Calculated properties

Compound & Space group & Theory & Shortest contact between layers [Å] \\
\hline
MoF4 & P1 & r2SCAN+U+rVV10 & 2.73 \\